Calculated properties

Calculations on Ca2Sn3O8 (space group P6_3mc) with DFT-r2SCAN yield a unit cell volume (Z = 2) of 368.9 Å³.
With DFT-PBEsol, we obtain for OsGaCl6 (space group R-3m) (remark: not the ground state; doubtful: two programs disagree under PBEsol) a unit-cell volume (hexagonal axes) of 811.0 Å³, a number of formula units Z of 3 and a volume per atom of 33.79 Å³.
With DFT-r2SCAN, we obtain for Ba2ZnBi2 (space group Ibam) a unit-cell volume (Z = 4) of 760.6 Å³ and a volume per atom of 38.03 Å³.
Calculations on Ti6Co5Fe (space group Immm) with DFT-PBEsol yield a cell volume (24 atoms) of 304.3 Å³.
With DFT-r2SCAN, we obtain for Hf3Te (space group Pm-3m) a unit-cell volume of 85.18 Å³ and a number of formula units Z of 1.
With r2SCAN+rVV10, we obtain for In19As14Te7 (space group P31m) a unit cell volume of 1222 Å³ and a number of formula units Z of 1.
With DFT-r2SCAN, we obtain for FeBe2Al4 (space group Cmcm) a unit cell volume (Z = 4) of 360.1 Å³ and a volume per atom of 12.86 Å³.
With DFT-r2SCAN, we obtain for ErPdIn (space group P-62m) a unit cell volume of 190.5 Å³ and a number of atoms in the cell of 9.